formula	symmetry	functional	result
YZn2Al	#194	BLYP	unit-cell volume (8 atoms) 161.9 Å³
Rb2ZnSb2Te5	#58	HSEsol	volume of the unit cell (40 atoms) 1437 Å³
Mg4STe3	#38	MS-PBEl	cell volume V 503.1 Å³; number of formula units Z 2; volume per atom 31.44 Å³
Zn4SeSTe2	#39	HSE06 hybrid DFT	conventional cell volume 800.0 Å³; number of formula units Z 4
Cs4BiMgCl3	#129	r²SCAN+rVV10	unit cell volume 736.2 Å³; number of formula units Z 2; volume per atom 40.90 Å³
CsK4	C2/m	PET-MAD-S 1.6 (machine-learned potential)	unit cell volume 819.2 Å³; number of formula units Z 2
ScTiSi	#129	r2SCAN meta-GGA	cell volume V 109.2 Å³; number of formula units Z 2; volume per atom 18.20 Å³
rock-salt ScSb	#225	r2SCAN meta-GGA	cell volume 203.5 Å³; number of formula units Z 4; volume per atom 25.44 Å³